2H-FeAgO2 (space group P63/mmc) | harmonic phonons (r2SCAN+U, with PBEsol+U's Born charges) | most imaginary phonon (negative, or 0 if there is none) by r2SCAN+U 0 cm⁻¹ | top of the phonon spectrum by r2SCAN+U 665 cm⁻¹ | mean phonon frequency by r2SCAN+U 306 cm⁻¹ | ratio of the lowest phonon gap's upper edge to its lower (1 if there is no gap) by r2SCAN+U 1 | zero-point energy by r2SCAN+U 56.9 meV per atom | vibrational entropy at 298 K by r2SCAN+U 92.8 J/(mol K)
VLi2O2 (space group P-3m1) | harmonic phonons (r2SCAN+U, with PBEsol+U's Born charges) | most imaginary phonon (negative, or 0 if there is none) by r2SCAN+U 0 cm⁻¹ | top of the phonon spectrum by r2SCAN+U 696 cm⁻¹ | mean phonon frequency by r2SCAN+U 416 cm⁻¹ | ratio of the lowest phonon gap's upper edge to its lower (1 if there is no gap) by r2SCAN+U 1 | zero-point energy by r2SCAN+U 77.4 meV per atom | vibrational entropy at 298 K by r2SCAN+U 67.5 J/(mol K)
O3-CrLiO2 | harmonic phonons (r2SCAN+U, with PBEsol+U's Born charges) | most imaginary phonon (negative, or 0 if there is none) by r2SCAN+U 0 cm⁻¹ | top of the phonon spectrum by r2SCAN+U 692 cm⁻¹ | mean phonon frequency by r2SCAN+U 401 cm⁻¹ | ratio of the lowest phonon gap's upper edge to its lower (1 if there is no gap) by r2SCAN+U 1 | zero-point energy by r2SCAN+U 74.6 meV per atom | vibrational entropy at 298 K by r2SCAN+U 56.4 J/(mol K)
MnCa2F6 (space group P-3m1) | harmonic phonons (r2SCAN+U, with PBEsol+U's Born charges) | most imaginary phonon (negative, or 0 if there is none) by r2SCAN+U 0 cm⁻¹ | top of the phonon spectrum by r2SCAN+U 466 cm⁻¹ | mean phonon frequency by r2SCAN+U 252 cm⁻¹ | ratio of the lowest phonon gap's upper edge to its lower (1 if there is no gap) by r2SCAN+U 1 | zero-point energy by r2SCAN+U 46.8 meV per atom | vibrational entropy at 298 K by r2SCAN+U 216.0 J/(mol K)
delafossite FeCuO2 | harmonic phonons (r2SCAN+U, with PBEsol+U's Born charges) | most imaginary phonon (negative, or 0 if there is none) by r2SCAN+U 0 cm⁻¹ | top of the phonon spectrum by r2SCAN+U 729 cm⁻¹ | mean phonon frequency by r2SCAN+U 327 cm⁻¹ | ratio of the lowest phonon gap's upper edge to its lower (1 if there is no gap) by r2SCAN+U 1.09 | zero-point energy by r2SCAN+U 60.8 meV per atom | vibrational entropy at 298 K by r2SCAN+U 88.4 J/(mol K) [expt.: standard entropy = 88.9 J/(mol K) (298 K)]